Computed values

With r²SCAN, we obtain for GaPdZnO$_{4}$ (C2/m, no. 12) a field gradient Vzz (Zn) of -2.28 ×10²¹ V/m², a field gradient's asymmetry (Zn) of 0.69, a quadrupole coupling size (Zn) of 6.72 MHz and a highest NQR line (Zn) of 1.87 MHz.
Calculations on AuPt$_{2}$RhMg$_{4}$ (R-3m, no. 166) with r²SCAN yield a states at Fermi level with spin-orbit coupling of 0.47 per eV per atom.
Calculations on amorphous In62Ga38 oxide with r2SCAN+rVV10 (remark: a learned potential made the glass) yield a density of 6.37 g/cm³.
Calculations on Al$_{3}$NiTa$_{2}$ (R-3m, no. 166) with r²SCAN yield a lowest optical phonon at the zone centre (negative if imaginary) of 128.2 cm⁻¹.